Simulation summary

PBEsol predicts that vanadium antimonide (V3Sb7) [Im-3m] has a unit cell volume of 846.0 Å³ and a number of atoms in the cell of 40.
HSE06 gives Ag8Ga7CrO16 [R-3m] a unit cell volume (hexagonal axes) of 1156 Å³, a number of formula units Z of 3 and a volume per atom of 12.04 Å³.
r²SCAN gives CaAlSn [P63/mmc] a unit cell volume of 311.2 Å³ and a number of atoms in the cell of 12.
PBEsol gives aluminum zirconium oxide (Al2Zr2O7) [Fd-3m] a unit cell volume (88 atoms) of 961.3 Å³.
PBE+U gives magnesium niobium chromium oxide (Mg2Nb2CrO8) [C2/c] a unit cell volume of 614.1 Å³, a number of formula units Z of 4 and a volume per atom of 11.81 Å³.
PBE gives HfZr2GeS8 [P-4m2] a unit cell volume (Z = 1) of 248.4 Å³ and a volume per atom of 20.70 Å³.
PBEsol predicts that intermetallic Ru2Rh [P-3m1] has a unit cell volume (3 atoms) of 40.25 Å³.
r²SCAN+D3(BJ) predicts that ordered Hf0.5Ti0.5Te2 [C2/m] has a unit cell volume (12 atoms) of 346.5 Å³.